DFT results

SrBiNbO6 (P-31c) by HSE06 -> calculated lowest direct bandgap 3.10 eV, bandgap calculated with spin–orbit coupling (SOC) 3.03 eV, calculated minimum direct band gap with spin-orbit coupling 3.12 eV
TiVCo2SnBi (P-4m2) by HSE06 -> calculated lowest direct bandgap 1.31 eV
Sr3B2N4 (P2_12_12_1) by HSE06 -> calculated lowest direct bandgap 3.97 eV, bandgap calculated with spin–orbit coupling (SOC) 3.93 eV
RbTlGeOS2 (C2/m) by HSE06 -> calculated lowest direct bandgap 3.41 eV, bandgap calculated with spin–orbit coupling (SOC) 3.13 eV, calculated minimum direct band gap with spin-orbit coupling 3.24 eV